Calculated properties

DFT (r2SCAN) gives substitutional In on the Ga site next to a Ga monovacancy in wurtzite GaN (P6$_{3}$mc) (remark: In_Ga–v_Ga(+1) can rearrange into a lower defect; In_Ga–v_Ga can rearrange into a lower defect) a donor level (0/+1) above E$_{v}$ of 0.02 eV.

DFT (r2SCAN) gives monoclinic Mo$_{2}$Zn$_{3}$O$_{9}$ (P2$_{1}$/m) a depth of the in-gap state of the self-trapped hole of 0.92 eV and a self-trapped hole (STH) binding energy of 0.363 eV.

DFT (r2SCAN) predicts that rhombohedral Al$_{3}$TiY$_{2}$ (R$\bar{3}$m) has a root mean square Fermi velocity of 2.68 10⁵ m/s, an ω$_{p}$ (E ∥ a) of 1.59 eV, an unscreened plasma frequency along b of 1.59 eV and an ω$_{p}$ (E ∥ c) of 1.47 eV.

DFT (r2SCAN) gives rhombohedral NbHf$_{4}$Sc$_{3}$N$_{8}$ (R$\bar{3}$m) a real part of the relative permittivity at 633 nm of -10 and an imaginary part of the dielectric constant at a wavelength of 633 nm of 3.0.

DFT (r2SCAN) gives tetragonal Ga$_{6}$Ni$_{2}$Co$_{3}$Rh (I4/mmm) (+3% biaxial strain in the (110) plane) a DOS near E$_{F}$ (about ±0.4 eV) of 0.345 states/eV per atom, a spin polarization ratio near the Fermi energy of 5.73 %, a largest on-site spin moment of 1.205 μ_B, an E$_{strain}$ of 12.98 meV/atom and an average in-plane stress (tensile positive) of 5.803 GPa.

r2SCAN with HSE06 band edges predicts that interstitial Se in Sc2Se2S (C2/m) (in the growth that favours it most) has an E$_{form}$ (E$_{F}$ at midgap) of 1.64 eV.

DFT (r2SCAN) gives monoclinic ZrCrCuS$_{4}$ (P2) a magnetization M of 0.00 Bohr magnetons per atom.

r2SCAN+rVV10 predicts that Fm-3m NdSe(100) on P63mc InN(11-20) (remark: this method failed a lab check: work of separation) has a work of interfacial separation of 2.00 J/m2.

r2SCAN with spin–orbit coupling gives n-type carriers in hexagonal CrBa$_{3}$N$_{3}$ (P6$_{3}$/m) (remark: The undoped crystal's own electrons and holes change the coefficient by 10 μV/K or more up to 10²⁰ per cm³ at 300 K, up to 10²¹ at 600 K and up to 10²¹ at 900 K, and the second set's often at heavier doping and lower temperature too. Those values hang on the overlap, and on giving electrons and holes the same relaxation time. r2SCAN can close a real gap. HSE06 gives these bands no gap) a 300 K Seebeck coefficient when doped to 1e+18 carriers per cubic centimeter of -14 uV/K, a 300 K Seebeck coefficient when doped to 1e+19 carriers per cubic centimeter of -13 uV/K, a 300 K Seebeck coefficient when doped to 1e+20 carriers per cubic centimeter of -12 uV/K and a 300 K Seebeck coefficient when doped to 1e+21 carriers per cubic centimeter of 0 uV/K.

r2SCAN with spin–orbit coupling predicts that monoclinic SrBa$_{5}$Te$_{6}$ (C2/m) has a Seebeck coefficient S of the undoped material at 900 K of -298 uV/K.

SevenNet-l3i5 (machine-learned potential) predicts that tetragonal NiTl$_{2}$Br$_{5}$ (I4mm) (remark: doubtful: it relaxed to a cell whose proportions differ from the given one's by over 8%) has a wavenumber of the lowest-lying optical phonon at the Brillouin zone centre (negative if imaginary) of 20.90 cm-1.

r2SCAN with spin–orbit coupling gives rhombohedral Zn$_{2}$Ni$_{15}$Zr$_{2}$ (R$\bar{3}$m) a m$_{orb}$(Zr) for M ∥ c of -0.004 μ_B.

hybrid DFT (HSE06) gives rhombohedral NiS$_{2}$O$_{6}$ (R3) a magnitude of the largest Ni magnetic moment within atomic spheres of 1.76 μ_B.

hybrid DFT (HSE06) gives rhombohedral TaU$_{3}$Na$_{3}$N$_{8}$ (R$\bar{3}$m) a theoretical energy band gap of 2.24 eV.

DFT (r2SCAN) predicts that tetragonal ZnRu$_{5}$Nb$_{4}$ (P4/mmm) has a closest Nb–Ru contact distance of 2.63 Å and a closest Ru–Zn contact distance of 2.69 Å.

DFT (r2SCAN) gives orthorhombic Ga$_{2}$Ir (Cmcm) an ω$_{p}$ of 4.50 eV, a √⟨v_F²⟩ of 8.61 ×10⁵ m/s, an electrical resistivity times electron MFP of 21.5 ×10⁻¹⁶ Ω m², a lowest plasma frequency ω$_{p}$ of 2.56 eV, a plasma frequency along the direction where it is highest of 6.83 eV and a ρλ along the most favorable axis of 9.51 ×10⁻¹⁶ Ω m².

DFT (r2SCAN) predicts that TiFePb2O6 (Fm-3m) has a magnetization M of 0.40 Bohr magnetons per atom.

hybrid DFT (HSE06) gives a neutral S monovacancy (site 1 of 6) in trigonal Zn$_{4}$HgCdS$_{6}$ (P3m1) (36-atom cell, from the pure elements) (remark: doubtful: it includes the strain energy of another functional's geometry) a defect formation energy of 1.03 eV.

r2SCAN+rVV10 predicts that triclinic Sn$_{3}$Al$_{2}$BiP$_{2}$S$_{12}$Br (P1) has a density of 3.38 g/cm3 and an E$_{coh}$ per atom of 3.71 eV per atom.

DFT (r2SCAN) predicts that MgIr2Ga (P4/mmm) (+1.5% biaxial strain in the (100) plane, other dimensions held) has a wavenumber of the lowest-lying optical phonon at the Brillouin zone centre (negative if imaginary) of 86.45 cm-1.

r2SCAN+U+rVV10 gives MoOBr2 (Immm) an average volume per atom of 22.7 A^3/atom.

hybrid DFT (HSE06) gives the Zr 3d5/2 core level of Zr2Fe (I4/mcm) a core-level binding energy referenced to the Fermi level of 177.32 eV.

r2SCAN+U+rVV10 and HSE06 predicts that alpha-MnC2O4·2H2O has a static ε$_{r}$ of 5.3.

r2SCAN+rVV10 gives the (100) surface plane of monoclinic ZrSe$_{2}$S (P2$_{1}$/m) (outermost layer Se, subsurface S) a perpendicular relaxation of the outermost selenium atoms away from the slab's central plane of 0.17 Å.